DFT results

MnGa2WO8 (Cmmm) was studied in r²SCAN+U, where its cell volume V (24 atoms) equals 244.8 Å³ and its volume per atom equals 10.20 Å³.
Within PBEsol, Ba2TiSnO6 (Amm2) is found to have a volume of the conventional unit cell of 269.5 Å³ and a number of atoms in the cell of 20.
Ca$_{10}$NiCr$_{9}$O$_{38}$(O$_{2}$) (C2) was studied in r²SCAN+U, where its unit cell volume equals 1638 Å³ and its number of atoms in the cell equals 120.
Within RPBE, LiF (Fm-3m) is found to have a cell volume V of 73.02 Å³ and a number of formula units Z of 4.
Within MEAM (force field), VNi$_{5}$ (C2/m) is found to have a unit cell volume (12 atoms) of 140.0 Å³.
ZrTiTe$_{4}$ (P2/m) was studied in HSE06+D3(BJ), where its unit-cell volume equals 156.6 Å³, its number of formula units Z equals 1 and its volume per atom equals 26.11 Å³.
Within r²SCAN+SOC, Mg$_{4}$In$_{4}$Sn (I4/mmm) is found to have a unit cell volume of 422.8 Å³ and a number of atoms in the cell of 18.
Pb$_{2}$SiGe$_{3}$ (P3m1) was studied in PET-MAD-S 1.6 (machine-learned potential), where its cell volume equals 170.5 Å³ and its number of formula units Z equals 1.
Rb$_{2}$Pd$_{3}$Se$_{4}$ (Fddd) was studied in PBEsol, where its unit cell volume (Z = 8) equals 1892 Å³.
Within r²SCAN, LaPO$_{4}$ (P2$_{1}$/c) is found to have a unit cell volume (24 atoms) of 308.6 Å³.
Within MS2, La$_{2}$ZrS$_{5}$ (Pnma) is found to have a volume of the unit cell (32 atoms) of 698.6 Å³.
KFeCl$_{4}$ (P1) was studied in r²SCAN+U+rVV10, where its volume of the conventional unit cell (Z = 4) equals 674.2 Å³.
Within LDA, Au$_{2}$CdSiSe$_{4}$ (I$\bar{4}$2m) is found to have a cell volume V of 386.7 Å³ and a number of atoms in the cell of 16.
Ba3(AsO4)2 (R-3m) was studied in r²SCAN, where its volume of the unit cell (hexagonal axes) equals 616.6 Å³ and its number of atoms in the cell equals 39.
InAlTeS$_{2}$ (Cmc2$_{1}$) was studied in HSE06+D3, where its unit-cell volume equals 485.2 Å³, its number of formula units Z equals 4 and its volume per atom equals 24.26 Å³.
YAgTa$_{2}$Te$_{6}$ (P3) was studied in r²SCAN+rVV10, where its unit cell volume equals 1729 Å³ and its number of atoms in the cell equals 60.
Within r²SCAN+rVV10, Rb$_{3}$PrNd$_{2}$Te$_{6}$ (C2/m) is found to have a conventional cell volume (Z = 2) of 937.0 Å³.
Sc$_{3}$CoRh$_{2}$Pt$_{6}$ (C2/m) was studied in PBEsol, where its unit cell volume (Z = 2) equals 357.9 Å³ and its volume per atom equals 14.91 Å³.
LiBSe$_{2}$ (P3m1) was studied in LDA, where its volume of the unit cell equals 68.77 Å³ and its number of formula units Z equals 1.
Within rev-vdW-DF2, Nb3SeS (Cmcm) is found to have a unit cell volume of 372.5 Å³ and a number of atoms in the cell of 20.
CaMgGe (F$\bar{4}$3m) was studied in r²SCAN, where its volume of the unit cell equals 308.8 Å³ and its number of atoms in the cell equals 12.
S$_{2}$Br$_{2}$ (Aea2) was studied in r²SCAN+rVV10, where its cell volume V (Z = 4) equals 456.8 Å³.
Mn$_{3}$NiP$_{2}$ (Pmc2$_{1}$) was studied in r²SCAN, where its cell volume equals 151.9 Å³, its number of formula units Z equals 2 and its volume per atom equals 12.66 Å³.
Pb$_{7}$Ge$_{4}$Si (P3m1) was studied in LDA, where its cell volume V equals 377.4 Å³ and its number of formula units Z equals 1.
AlGaN2 (P3m1) was studied in PBE, where its volume of the unit cell equals 45.09 Å³, its number of formula units Z equals 1 and its volume per atom equals 11.27 Å³.
ordered GaAs$_{0.5}$Sb$_{0.5}$ (Pmn2$_{1}$) was studied in PBEsol, where its unit cell volume equals 204.3 Å³ and its number of atoms in the cell equals 8.
Within PBEsol, InB$_{4}$P$_{4}$Sb (Imm2) is found to have a unit-cell volume of 299.2 Å³ and a number of formula units Z of 2.
FeZn2Al6 (P-62m) was studied in r²SCAN, where its cell volume V equals 130.9 Å³, its number of formula units Z equals 1 and its volume per atom equals 14.54 Å³.
NbNiSi (Imma) was studied in BEEF-vdW, where its cell volume V equals 159.2 Å³ and its number of formula units Z equals 4.
CaZnC2O6 (R-3) was studied in r²SCAN, where its unit cell volume (hexagonal axes) equals 322.8 Å³ and its number of formula units Z equals 3.
Sc$_{2}$Pd (Fd$\bar{3}$m) was studied in r²SCAN, where its unit cell volume equals 1928 Å³, its number of formula units Z equals 32 and its volume per atom equals 20.08 Å³.
CuCdSi (Fmmm) was studied in PBEsol, where its conventional cell volume (Z = 8) equals 378.2 Å³.